First-principles data

| compound | symmetry | theory | result |
|---|---|---|---|
| YCu2Al3 | P6/mmm | hybrid DFT (HSE06) | cell volume V (6 atoms) 99.93 Å³; volume per atom 16.65 Å³ |
| Ge2HfTiO6 | Fm-3m | DFT-LDA | volume of the unit cell 481.6 Å³; number of formula units Z 4 |